DFT results

r²SCAN gives NbPd6In (P4/mmm, #123) a closest Nb–Pd contact distance of 2.75 Å, a nearest-neighbour spacing d(Pd–Pd) of 2.75 Å and a closest Pd–In contact distance of 2.80 Å.

r2SCAN+rVV10 predicts that Rb2ZrCl4F2 (C2/m, #12) has a closest Zr–F contact distance of 1.98 Å, a closest Zr–Cl contact distance of 2.49 Å and a closest Rb–F contact distance of 2.82 Å.

r2SCAN+rVV10 predicts that La4BiAs3 (Pmmm, #47) has a closest La–As contact distance of 3.05 Å and a closest La–Bi contact distance of 3.15 Å.

r2SCAN+rVV10 gives Na2LiAsSe4 (I-4, #82) a closest As–Se contact distance of 2.33 Å, a closest Li–Se contact distance of 2.52 Å and a closest Na–Se contact distance of 2.86 Å.

r²SCAN gives Ba5Au2Zn (I4/mcm) a nearest-neighbour spacing d(Au–Au) of 3.12 Å, a closest Ba–Au contact distance of 3.43 Å and a closest Ba–Zn contact distance of 3.75 Å.

r²SCAN predicts that MgMnCu4Zn2 (P4/mmm) has a closest Cu–Zn contact distance of 2.55 Å, a closest Mn–Cu contact distance of 2.55 Å and a closest Mg–Cu contact distance of 2.61 Å.

r²SCAN gives LaYRh6B4 (Pmmm, #47) a closest Rh–B contact distance of 2.21 Å, a closest Y–Rh contact distance of 3.10 Å and a nearest-neighbour spacing d(La–La) of 3.12 Å.

r²SCAN predicts that SrPbF6 (Fm-3m) has a closest Pb–F contact distance of 2.07 Å and a closest Sr–F contact distance of 2.41 Å.